Within PET-OMat-S (machine-learned potential), hexagonal Co6AgNi (space group P-6m2, no. 187) is found to have a unit cell volume (Z = 1) of 93.82 Å³ and a volume per atom of 11.73 Å³.
Within r2SCAN+rVV10, monoclinic AuGeSb (space group C2, no. 5) is found to have a volume of the unit cell (Z = 4) of 291.8 Å³.
Within PBE, rock-salt PbSe (space group Fm-3m) is found to have a unit cell volume (Z = 4) of 239.8 Å³.
monoclinic Cs2LuP2S7 (space group C2, no. 5) was studied in r2SCAN+rVV10, where its unit cell volume (48 atoms) equals 1272 Å³.
trigonal In2AlN2Sb (space group P3m1, no. 156) was studied in SCAN+rVV10, where its unit cell volume equals 110.0 Å³, its number of atoms in the cell equals 6 and its volume per atom equals 18.34 Å³.
monoclinic Ga7AlP3As5 (space group Pm, no. 6) was studied in GFN1-xTB (tight binding), where its conventional cell volume equals 370.1 Å³ and its number of formula units Z equals 1.
monoclinic CuZnAlTe3 (space group Cm, no. 8) was studied in r2SCAN+rVV10, where its volume of the conventional unit cell (Z = 2) equals 328.9 Å³.
Within PBEsol, BaAgAuSnSe4 (space group C2) is found to have a volume of the conventional unit cell (Z = 2) of 445.2 Å³.
Within r2SCAN+rVV10, hexagonal CsNdS2 (space group P63/mmc, no. 194) is found to have a unit cell volume of 246.6 Å³ and a number of formula units Z of 2.
orthorhombic Ba4Zn4SiGePb2 (space group Imm2, no. 44) was studied in r2SCAN, where its unit-cell volume equals 725.1 Å³ and its number of formula units Z equals 2.
Within r2SCAN+rVV10, orthorhombic plumbous oxide (PbO) (space group Ibam, no. 72) is found to have a cell volume (Z = 8) of 309.4 Å³.
Within r2SCAN, U2Ru5In (space group Pbam) is found to have a unit cell volume (16 atoms) of 264.8 Å³ and a volume per atom of 16.55 Å³.
tr6-calcium disilicide was studied in PBE, where its unit cell volume (hexagonal axes) equals 394.2 Å³ and its number of atoms in the cell equals 18.
Within PBEsol, orthorhombic ZrFeOs2B2 (space group Cmmm, no. 65) is found to have a cell volume V of 143.2 Å³, a number of formula units Z of 2 and a volume per atom of 11.93 Å³.
orthorhombic dicobalt silicide was studied in r2SCAN, where its volume of the unit cell equals 125.3 Å³ and its number of atoms in the cell equals 12.
rhombohedral Ag3Se4Cl (space group R3m, no. 160) was studied in r2SCAN+rVV10, where its unit-cell volume (hexagonal axes, 24 atoms) equals 637.7 Å³ and its volume per atom equals 26.57 Å³.